{"compound": "CdAl2SnO6", "space_group": "P-3m1", "method": "r²SCAN+D3(BJ)", "cell volume V (Z = 1) [Å³]": 115.2}
{"compound": "Hf2OF5", "space_group": "Immm", "method": "r2SCAN meta-GGA", "cell volume V [Å³]": 270.8, "number of atoms in the cell": 16, "volume per atom [Å³]": 16.92}
{"compound": "K2Hg2F7", "space_group": "Cmmm", "method": "r2SCAN meta-GGA", "cell volume V (22 atoms) [Å³]": 367.0, "volume per atom [Å³]": 16.68}
{"compound": "Hf3VS2Se6", "space_group": "Cm", "method": "rVV10", "cell volume V (24 atoms) [Å³]": 572.4}
{"compound": "Zr2InN", "space_group": "P63/mmc", "method": "r2SCAN meta-GGA", "cell volume V [Å³]": 139.8, "number of formula units Z": 2, "volume per atom [Å³]": 17.48}
{"compound": "Sr2CN2ClBr", "space_group": "Cm", "method": "DFT (PBEsol)", "cell volume V (14 atoms) [Å³]": 301.0, "volume per atom [Å³]": 21.50}
{"compound": "BeCdSeTe", "space_group": "R3m", "method": "PET-OMat-S (machine-learned potential)", "cell volume V (hexagonal axes, 12 atoms) [Å³]": 258.2}
{"compound": "AlGe2N3", "space_group": "Pca2_1", "method": "r²SCAN+rVV10", "cell volume V (Z = 12) [Å³]": 902.9, "volume per atom [Å³]": 12.54}
{"compound": "CuMoS3", "space_group": "Pmc2_1", "method": "r2SCAN meta-GGA", "cell volume V (Z = 4) [Å³]": 434.8}
{"compound": "SrCaZnAs2", "space_group": "Cmc2_1", "method": "DFT (PBEsol)", "cell volume V [Å³]": 485.8, "number of atoms in the cell": 20, "volume per atom [Å³]": 24.29}
{"compound": "GaAl", "space_group": "P4/nmm", "method": "r2SCAN meta-GGA", "cell volume V (4 atoms) [Å³]": 66.72}
{"compound": "Sn7Ge", "space_group": "I-42m", "method": "vdW-DF3-opt2", "cell volume V [Å³]": 428.1, "number of atoms in the cell": 16}
{"compound": "ScNi3B", "space_group": "Pm-3m", "method": "r2SCAN meta-GGA", "cell volume V (Z = 1) [Å³]": 58.40}
{"compound": "MgCdZnSe3", "space_group": "P6_3mc", "method": "r2SCAN meta-GGA", "cell volume V [Å³]": 311.0, "number of atoms in the cell": 12}
{"compound": "CaBaTi2O6", "space_group": "P4mm", "method": "r²SCAN+rVV10", "cell volume V [Å³]": 120.5, "number of atoms in the cell": 10}
{"compound": "CoThI5F", "space_group": "P1", "method": "r²SCAN+U", "cell volume V [Å³]": 327.9, "number of atoms in the cell": 8}
{"compound": "Nb5Ga", "space_group": "Cmmm", "method": "r2SCAN meta-GGA", "cell volume V [Å³]": 209.8, "number of formula units Z": 2}
{"compound": "HfPtS4", "space_group": "P2/m", "method": "PBE+D3(BJ)", "cell volume V [Å³]": 118.9, "number of formula units Z": 1}
{"compound": "InBiO4", "space_group": "Cmmm", "method": "HISS", "cell volume V (Z = 2) [Å³]": 154.5}
{"compound": "CaAu3P2", "space_group": "P63/mmc", "method": "r²SCAN+rVV10", "cell volume V (12 atoms) [Å³]": 257.4}
{"compound": "C34H24O2", "space_group": "C2/c", "method": "HSE06+D3(BJ)", "cell volume V [Å³]": 2278, "number of formula units Z": 4, "volume per atom [Å³]": 9.490}
{"compound": "SO2 (sulfur(IV) oxide)", "space_group": "Aea2", "method": "HSE06+D3(BJ)", "cell volume V [Å³]": 217.3, "number of atoms in the cell": 12}
{"compound": "Sn3CdO4", "space_group": "P4mm", "method": "rVV10", "cell volume V [Å³]": 148.9, "number of atoms in the cell": 8}
{"compound": "AgCoS2", "space_group": "R-3m", "method": "r2SCAN meta-GGA", "cell volume V (hexagonal axes, Z = 3) [Å³]": 205.9}